Computed values

P63mc GaN(10-10) on Fm-3m MgS(100) | r²SCAN+rVV10 | work of separation 0.970 J/m² | d_min (film–substrate) 2.13 Å | interface dipole barrier 0.490 eV